First-principles data

According to r²SCAN, ordered Hf₀.₅Zr₀.₅Si (Pmn2₁) has a σ_abs/V for a small spherical nanoparticle in water at λ = 400–700 nm of 14 μm²/μm³ and a σ_abs/V for a small spherical nanoparticle in water at λ = 700–1350 nm of 4.8 μm²/μm³. According to r²SCAN, Al₄AuY₅ (P4/mmm) has a σ_abs/V for a small spherical nanoparticle in water at λ = 400–700 nm of 14 μm²/μm³ and a σ_abs/V for a small spherical nanoparticle in water at λ = 700–1350 nm of 4.0 μm²/μm³. At the r²SCAN level, IrNi₂Sb (P4/mmm) shows a σ_abs/V for a small spherical nanoparticle in water at λ = 400–700 nm of 12 μm²/μm³ and a σ_abs/V for a small spherical nanoparticle in water at λ = 700–1350 nm of 3.1 μm²/μm³. At the r²SCAN level, SrNiSn (P4/nmm) shows a σ_abs/V for a small spherical nanoparticle in water at λ = 400–700 nm of 26 μm²/μm³ and a σ_abs/V for a small spherical nanoparticle in water at λ = 700–1350 nm of 8.5 μm²/μm³. According to r²SCAN, Ge₃La₂Pt₄Zn (P4̄m2) has a σ_abs/V for a small spherical nanoparticle in water at λ = 400–700 nm of 20 μm²/μm³ and a σ_abs/V for a small spherical nanoparticle in water at λ = 700–1350 nm of 7.3 μm²/μm³. At the r²SCAN level, GaLuPt (Pnma) shows a σ_abs/V for a small spherical nanoparticle in water at λ = 400–700 nm of 21 μm²/μm³ and a σ_abs/V for a small spherical nanoparticle in water at λ = 700–1350 nm of 6.3 μm²/μm³. According to r²SCAN, Ba₃Ga₈Pt₃ (Immm) has a σ_abs/V for a small spherical nanoparticle in water at λ = 400–700 nm of 16 μm²/μm³ and a σ_abs/V for a small spherical nanoparticle in water at λ = 700–1350 nm of 5.4 μm²/μm³. According to r²SCAN, CaMg₃Sr₂ (P4/mmm) has a σ_abs/V for a small spherical nanoparticle in water at λ = 400–700 nm of 36 μm²/μm³ and a σ_abs/V for a small spherical nanoparticle in water at λ = 700–1350 nm of 9.4 μm²/μm³. At the r2SCAN+rVV10 level, PdTe (R-3m) shows a σ_abs/V for a small spherical nanoparticle in water at λ = 400–700 nm of 32 μm²/μm³ and a σ_abs/V for a small spherical nanoparticle in water at λ = 700–1350 nm of 3.3 μm²/μm³. According to r²SCAN, HfMnNiAl5 (I4mm) has a σ_abs/V for a small spherical nanoparticle in water at λ = 400–700 nm of 12 μm²/μm³ and a σ_abs/V for a small spherical nanoparticle in water at λ = 700–1350 nm of 4.1 μm²/μm³. According to r²SCAN, In₃Ir₂ (P3̄m1) has a σ_abs/V for a small spherical nanoparticle in water at λ = 400–700 nm of 23 μm²/μm³ and a σ_abs/V for a small spherical nanoparticle in water at λ = 700–1350 nm of 7.0 μm²/μm³. At the r²SCAN level, La2PtGa10 (I4/mmm) shows a σ_abs/V for a small spherical nanoparticle in water at λ = 400–700 nm of 11 μm²/μm³ and a σ_abs/V for a small spherical nanoparticle in water at λ = 700–1350 nm of 3.8 μm²/μm³. At the r²SCAN level, PdS₂SeY₄ (P2/m) shows a σ_abs/V for a small spherical nanoparticle in water at λ = 400–700 nm of 27 μm²/μm³ and a σ_abs/V for a small spherical nanoparticle in water at λ = 700–1350 nm of 11 μm²/μm³. According to r²SCAN, Mo₆Nb₅V (Immm) has a σ_abs/V for a small spherical nanoparticle in water at λ = 400–700 nm of 11 μm²/μm³ and a σ_abs/V for a small spherical nanoparticle in water at λ = 700–1350 nm of 3.8 μm²/μm³. According to r²SCAN, Ag₃NiSc₄ (P4/mmm) has a σ_abs/V for a small spherical nanoparticle in water at λ = 400–700 nm of 25 μm²/μm³ and a σ_abs/V for a small spherical nanoparticle in water at λ = 700–1350 nm of 10 μm²/μm³. According to r²SCAN, Sc4Au3Zn (R-3m) has a σ_abs/V for a small spherical nanoparticle in water at λ = 400–700 nm of 23 μm²/μm³ and a σ_abs/V for a small spherical nanoparticle in water at λ = 700–1350 nm of 9.8 μm²/μm³. According to r²SCAN, Hf6PtAs2 (P-62m) has a σ_abs/V for a small spherical nanoparticle in water at λ = 400–700 nm of 14 μm²/μm³ and a σ_abs/V for a small spherical nanoparticle in water at λ = 700–1350 nm of 4.1 μm²/μm³. According to r²SCAN, LaRh₂SiZn (P4/nmm) has a σ_abs/V for a small spherical nanoparticle in water at λ = 400–700 nm of 14 μm²/μm³ and a σ_abs/V for a small spherical nanoparticle in water at λ = 700–1350 nm of 5.2 μm²/μm³. At the r²SCAN level, MnNi2Zn2 (C2/m) shows a σ_abs/V for a small spherical nanoparticle in water at λ = 400–700 nm of 17 μm²/μm³ and a σ_abs/V for a small spherical nanoparticle in water at λ = 700–1350 nm of 6.3 μm²/μm³. At the r²SCAN level, C₂CaMn₂ (Fddd) shows a σ_abs/V for a small spherical nanoparticle in water at λ = 400–700 nm of 15 μm²/μm³ and a σ_abs/V for a small spherical nanoparticle in water at λ = 700–1350 nm of 5.6 μm²/μm³. According to r²SCAN, Y3Co2Pt (P4/mmm) has a σ_abs/V for a small spherical nanoparticle in water at λ = 400–700 nm of 16 μm²/μm³ and a σ_abs/V for a small spherical nanoparticle in water at λ = 700–1350 nm of 7.0 μm²/μm³. According to r²SCAN, SrLaCu3 (Cmcm) has a σ_abs/V for a small spherical nanoparticle in water at λ = 400–700 nm of 30 μm²/μm³ and a σ_abs/V for a small spherical nanoparticle in water at λ = 700–1350 nm of 4.8 μm²/μm³. At the r²SCAN level, CuPt₅Sc₄ (P4/mmm) shows a σ_abs/V for a small spherical nanoparticle in water at λ = 400–700 nm of 21 μm²/μm³ and a σ_abs/V for a small spherical nanoparticle in water at λ = 700–1350 nm of 7.1 μm²/μm³. According to r²SCAN, SrPdCuSb2 (P4/nmm) has a σ_abs/V for a small spherical nanoparticle in water at λ = 400–700 nm of 24 μm²/μm³ and a σ_abs/V for a small spherical nanoparticle in water at λ = 700–1350 nm of 7.2 μm²/μm³. At the r²SCAN level, Cu₅Pd₆Ti (Cmmm) shows a σ_abs/V for a small spherical nanoparticle in water at λ = 400–700 nm of 13 μm²/μm³ and a σ_abs/V for a small spherical nanoparticle in water at λ = 700–1350 nm of 3.6 μm²/μm³. At the r²SCAN level, LiPd₂Sn (Fm3̄m) shows a σ_abs/V for a small spherical nanoparticle in water at λ = 400–700 nm of 40 μm²/μm³ and a σ_abs/V for a small spherical nanoparticle in water at λ = 700–1350 nm of 2.1 μm²/μm³. According to r²SCAN, HgSnYb (P6₃mc) has a σ_abs/V for a small spherical nanoparticle in water at λ = 400–700 nm of 9.0 μm²/μm³ and a σ_abs/V for a small spherical nanoparticle in water at λ = 700–1350 nm of 3.9 μm²/μm³. According to r²SCAN, Mg2Ir5ZnP2 (P4/mbm) has a σ_abs/V for a small spherical nanoparticle in water at λ = 400–700 nm of 17 μm²/μm³ and a σ_abs/V for a small spherical nanoparticle in water at λ = 700–1350 nm of 5.5 μm²/μm³. At the r²SCAN level, Ag₅CaIn₂ (Immm) shows a σ_abs/V for a small spherical nanoparticle in water at λ = 400–700 nm of 27 μm²/μm³ and a σ_abs/V for a small spherical nanoparticle in water at λ = 700–1350 nm of 2.9 μm²/μm³. According to r²SCAN, CLa₃Pd (C2/m) has a σ_abs/V for a small spherical nanoparticle in water at λ = 400–700 nm of 18 μm²/μm³ and a σ_abs/V for a small spherical nanoparticle in water at λ = 700–1350 nm of 6.3 μm²/μm³. According to r²SCAN, PtRu₃ (P6̄m2) has a σ_abs/V for a small spherical nanoparticle in water at λ = 400–700 nm of 6.0 μm²/μm³ and a σ_abs/V for a small spherical nanoparticle in water at λ = 700–1350 nm of 2.4 μm²/μm³. According to r²SCAN, CuGeSbZr (P4/nmm) has a σ_abs/V for a small spherical nanoparticle in water at λ = 400–700 nm of 11 μm²/μm³ and a σ_abs/V for a small spherical nanoparticle in water at λ = 700–1350 nm of 5.1 μm²/μm³.